Task: estimate the r2SCAN+rVV10 result for hexagonal Ba$_{4}$CuIr$_{2}$Zn in P-6m2.
Answer: reflectivity at 450 nm 47 %, reflectivity at 550 nm 41 %, reflectivity at 633 nm 39 % and reflectivity at 650 nm 38 %